Computed values

Crystal, Space group, Method, Spin magnetization [T]
tetragonal Pt3PdNi2, "P4/mmm, #123", r2SCAN + SOC, 0.48